DFT results

Calculations on Na$_{6}$AtBr$_{5}$ (space group C2/m, monoclinic) with r2SCAN+rVV10 yield a mean Bader charge (Na) of 0.87 e, a mean Bader charge (At) of -0.81 e and a mean Bader charge (Br) of -0.88 e.
With r2SCAN+rVV10, we obtain for KAuTe (space group P63/mmc) a mean Bader charge (K) of 0.80 e, a mean Bader charge (Au) of -0.44 e and a mean Bader charge (Te) of -0.36 e.
Calculations on Ni$_{2}$Au$_{2}$In (space group P4/mbm, tetragonal) with r2SCAN yield a mean Bader charge (Ni) of 0.09 e, a mean Bader charge (Au) of -0.46 e and a mean Bader charge (In) of 0.73 e.
Calculations on RuIrP (space group F$\bar{4}$3m, cubic) with r2SCAN yield a mean Bader charge (Ru) of 0.19 e, a mean Bader charge (Ir) of -0.28 e and a mean Bader charge (P) of 0.09 e.
Calculations on C$_{14}$H$_{12}$ClNO$_{2}$ (space group P$\bar{1}$, triclinic) with r2SCAN+rVV10 yield a mean Bader charge (C) of 0.19 e, a mean Bader charge (H) of 0.11 e, a mean Bader charge (O) of -1.20 e, a mean Bader charge (N) of -1.32 e and a mean Bader charge (Cl) of -0.26 e.
With r2SCAN, we obtain for SrIr2GaGe (space group P4/nmm) a mean Bader charge (Sr) of 1.41 e, a mean Bader charge (Ir) of -1.10 e, a mean Bader charge (Ga) of 0.50 e and a mean Bader charge (Ge) of 0.29 e.
Calculations on Sr$_{2}$IrPd$_{3}$Sb$_{4}$ (space group P$\bar{4}$m2, tetragonal) with r2SCAN yield a mean Bader charge (Sr) of 1.44 e, a mean Bader charge (Ir) of -1.00 e, a mean Bader charge (Pd) of -0.67 e and a mean Bader charge (Sb) of 0.03 e.
Calculations on niobium diselenide (space group P6$_{3}$mc, hexagonal) with r2SCAN+rVV10 yield a mean Bader charge (Nb) of 1.53 e and a mean Bader charge (Se) of -0.77 e.
With r2SCAN+rVV10, we obtain for Pb$_{3}$CrO$_{6}$ (space group Cmc2$_{1}$, orthorhombic) a mean Bader charge (Pb) of 1.41 e, a mean Bader charge (Cr) of 2.15 e and a mean Bader charge (O) of -1.06 e.
With r2SCAN, we obtain for Fe$_{5}$Co$_{3}$ (space group Pmmm, orthorhombic) a mean Bader charge (Fe) of 0.16 e and a mean Bader charge (Co) of -0.26 e.
With r2SCAN, we obtain for Zr8FeRh3 (space group C222) a mean Bader charge (Zr) of 0.91 e, a mean Bader charge (Fe) of -1.41 e and a mean Bader charge (Rh) of -1.96 e.
With r2SCAN, we obtain for YHfCo$_{2}$Zn (space group Imm2, orthorhombic) a mean Bader charge (Y) of 1.51 e, a mean Bader charge (Hf) of 1.29 e, a mean Bader charge (Co) of -1.16 e and a mean Bader charge (Zn) of -0.49 e.
With r2SCAN, we obtain for rhombohedral Ag8CeSe6 (space group R-3, #148) a mean Bader charge (Ag) of 0.26 e, a mean Bader charge (Ce) of 1.81 e and a mean Bader charge (Se) of -0.64 e.
Calculations on TaRh$_{2}$Ir (space group P4/mmm, tetragonal) with r2SCAN yield a mean Bader charge (Ta) of 1.67 e, a mean Bader charge (Rh) of -0.43 e and a mean Bader charge (Ir) of -0.81 e.
With r2SCAN, we obtain for Ba$_{5}$Si$_{2}$N$_{6}$ (space group P2$_{1}$2$_{1}$2$_{1}$, orthorhombic) a mean Bader charge (Ba) of 1.36 e, a mean Bader charge (Si) of 3.05 e and a mean Bader charge (N) of -2.15 e.
Calculations on KNaPuBr$_{6}$ (space group P$\bar{3}$1c, trigonal) with r2SCAN+U yield a mean Bader charge (K) of 0.87 e, a mean Bader charge (Na) of 0.88 e, a mean Bader charge (Pu) of 2.13 e and a mean Bader charge (Br) of -0.65 e.
Calculations on Y$_{2}$Ni$_{3}$CuAl$_{4}$ (space group P$\bar{4}$m2, tetragonal) with r2SCAN yield a mean Bader charge (Y) of 1.72 e, a mean Bader charge (Ni) of -2.36 e, a mean Bader charge (Cu) of -1.49 e and a mean Bader charge (Al) of 1.28 e.
Calculations on CaCu6Ga4 (space group P-6m2) with r2SCAN yield a mean Bader charge (Ca) of 1.39 e, a mean Bader charge (Cu) of -0.21 e and a mean Bader charge (Ga) of -0.04 e.
With r2SCAN, we obtain for Pd$_{8}$GaSb$_{2}$ (space group Immm, orthorhombic) a mean Bader charge (Pd) of -0.24 e, a mean Bader charge (Ga) of 0.67 e and a mean Bader charge (Sb) of 0.62 e.
With r2SCAN+rVV10, we obtain for Cs$_{2}$RhO$_{3}$ (space group Cmcm, orthorhombic) a mean Bader charge (Cs) of 0.87 e, a mean Bader charge (Rh) of 1.16 e and a mean Bader charge (O) of -0.97 e.
Calculations on Cu$_{4}$Sb (space group I4/m, tetragonal) with r2SCAN yield a mean Bader charge (Cu) of 0.01 e and a mean Bader charge (Sb) of -0.06 e.
With r2SCAN, we obtain for SrZn$_{2}$As$_{2}$ (space group Pnma, orthorhombic) a mean Bader charge (Sr) of 1.47 e, a mean Bader charge (Zn) of 0.48 e and a mean Bader charge (As) of -1.22 e.
With r2SCAN+rVV10, we obtain for Ta2CSb2 (space group R-3m) a mean Bader charge (Ta) of 1.40 e, a mean Bader charge (C) of -2.04 e and a mean Bader charge (Sb) of -0.38 e.
Calculations on Li2MgH4 (space group Pbam) with r2SCAN yield a mean Bader charge (Li) of 0.88 e, a mean Bader charge (Mg) of 1.67 e and a mean Bader charge (H) of -0.86 e.